DFT results

Q: What does r²SCAN+D3(BJ) give for Mo3S5Se (P3m1)?
A: The a-axis length is 3.192 Å, the lattice parameter c is 18.60 Å, the crystallographic density Dx is 5.331 g/cm^3 and the average nearest-neighbor distance is 2.415 Å.

Q: What does r²SCAN with spin–orbit coupling give for RbCu3S2 (C2/m) (remark: The undoped crystal's own electrons and holes change the coefficient by 10 μV/K or more up to 10¹⁹ per cm³ at 900 K, and the second set's often at heavier doping and lower temperature too. Those values hang on the gap, and on giving electrons and holes the same relaxation time. r2SCAN usually makes a gap too narrow. HSE06 gives these bands a gap of 1.54 eV)?
A: The intrinsic σ/τ at 600 K is 0.0035 ×10¹⁸ per Ω m s and the intrinsic σ/τ at 900 K is 0.074 ×10¹⁸ per Ω m s.

Task: estimate the r²SCAN+rVV10 shifted to the HSE06 gap result for RbKFe2S4 (C2).
Answer: refractive index in the long-wavelength limit 2.25, high-frequency relative permittivity 5.08, optical constant n at 589 nm 2.48, optical birefringence (λ → ∞) 0.295, optical birefringence at 589 nm 0.402 and lowest photon energy with direct absorption coefficient α_dir ≥ 1 μm⁻¹ 2.63 eV

Q: What does r²SCAN+rVV10 give for amorphous Ge-doped HfO2 (24 cation % Ge) (remark: a learned potential made the glass)?
A: The isochoric specific heat capacity from harmonic phonons at 500 K is 0.358 kJ/(kg K) and the isochoric specific heat capacity from harmonic phonons at 600 K is 0.370 kJ/(kg K).